Simulation summary

## monoclinic Cu2GeS3
r²SCAN results
hole effective mass in the Fröhlich model: 0.76 m0
electron Fröhlich mass: 0.14 m0